Simulation summary

When NiSc₃Y₃Te₂ (#189) is calculated with DFT-r2SCAN, the volume is 24.3 Å³/atom.
We ran r2SCAN+D3(BJ) on In3GaTe2SeS (Cm) (+4.5% shear strain between [001] and [010]) and found that its lowest optical phonon at the zone centre (negative if imaginary) is 39.01 cm⁻¹.
When the Rh₄YSi₂(101) surface (#62) (outermost layer Si, subsurface Rh) is calculated with DFT-r2SCAN, the tensile surface stress averaged over directions is 1.4 N/m.
We ran DFT-r2SCAN on BiPd₈Sr₃ (#160) and found that its permittivity at 633 nm (ε1) is -1.3 and its permittivity at 633 nm (ε2) is 19.
We ran SCAN0 on CaP (P-6m2) and found that its calculated smallest direct gap is 2.691 eV.
We ran r2SCAN+rVV10 on ordered K₀.₅Li₀.₅AgCl₃ (#1) and found that its mean Bader basin volume (K) is 21.3 Å³, its mean Bader basin volume (Li) is 4.1 Å³, its mean Bader basin volume (Ag) is 16.8 Å³ and its mean Bader basin volume (Cl) is 30.6 Å³.
We ran r2SCAN+rVV10 with HSE06 band edges on Pnma LaGaO3(110) on P42/m La2Pd2O5(110) and found that its valence offset (film less substrate) is -1.70 eV and its conduction offset (film less substrate) is 0.944 eV.
We ran DFT-r2SCAN on a substitutionally disordered alloy of Ir₁₋ₓCuₓ (x = 0.746) (#225) and found that its mean nearest neighbour distances (Ir–Ir) is 2.60 Å, its mean nearest neighbour distances (Ir–Cu) is 2.62 Å and its mean nearest neighbour distances (Cu–Cu) is 2.58 Å.
When the Ti₂PbO₆(10-1) surface (#12) (outermost layer O, subsurface O and Ti) is calculated with DFT-r2SCAN, the surface energy is 0.84 J/m2.
We ran DFT-r2SCAN on InTaTiC (#164) and found that its absorption of a small sphere in water (400 to 700 nm) is 12 μm²/μm³ and its absorption of a small sphere in water (700 to 1350 nm) is 4.6 μm²/μm³.
When GaLaOS₂ (#29) is calculated with DFT-r2SCAN, the elastic constant (C44) is 36.2 GPa, the elastic constant (C55) is 37.1 GPa and the elastic constant (C66) is 35.3 GPa.
When Ca2Rh2Zn3 (C2/m) is calculated with DFT-r2SCAN, the width of hyperbolic range is 0.00 eV and the mean interband ε2 from 800 to 2500 nm is 36.
When w-BN (P63mc) is calculated with DFT-r2SCAN (remark: signs depend on the cell's orientation), the second-harmonic coefficient (d33) is 2.59 pm/V and the second-harmonic coefficient (d31) is -1.26 pm/V.
When Zn₂Rh₂Mg (#127) is calculated with DFT-r2SCAN, the field gradient Vzz (Zn) is -1.44 ×10²¹ V/m², the field gradient's asymmetry (Zn) is 0.67, the quadrupole coupling size (Zn) is 4.25 MHz and the highest NQR line (Zn) is 1.19 MHz.
When a film of cubic PtAl (111) on trigonal SrMg₂Sb₂ (0001) is calculated with r2SCAN+rVV10 with HSE06 band edges (remark: this method failed a lab check: a barrier's change between two metals on one substrate), the electron barrier is 0.55 eV and the hole barrier is 0.74 eV.
We ran DFT-r2SCAN on AlLa₂ (#189) and found that its magnetisation is 0.12 T and its spin polarisation at Fermi level is 70 %.